First-principles data

r²SCAN+rVV10 shifted to the HSE06 gap gives Fr2ScBr5 (P4/mmm) a refractive index at long wavelengths of 1.77, an electronic permittivity of 3.13, a refractive index at 589 nm of 1.81, a birefringence at long wavelengths of 0.006, a birefringence at 589 nm of 0.008 and a Abbe number of 25.
r²SCAN+rVV10 shifted to the HSE06 gap gives CsAgCdBr4 (P21/m) a refractive index at long wavelengths of 1.86, an electronic permittivity of 3.47, a refractive index at 589 nm of 1.91, a birefringence at long wavelengths of 0.037, a birefringence at 589 nm of 0.036 and a Abbe number of 26.